First-principles data

Q: What does r²SCAN give for TaMo (P4/nmm, no. 129)?
A: The states at Fermi level with spin-orbit coupling is 0.63 per eV per atom.

Q: What does r²SCAN give for Hf5ZrFe4 (P4/mmm, no. 123)?
A: The states at Fermi level with spin-orbit coupling is 0.67 per eV per atom and the cohesive energy with spin-orbit coupling is 5.50 eV/atom.

Task: estimate the r²SCAN+rVV10 result for Au3Bi5Sb (P31m, no. 157).
Answer: states at Fermi level with spin-orbit coupling 0.50 per eV per atom

Task: estimate the r²SCAN result for Yb5Si3O12S (P63/m, no. 176).
Answer: states at Fermi level with spin-orbit coupling 0.93 per eV per atom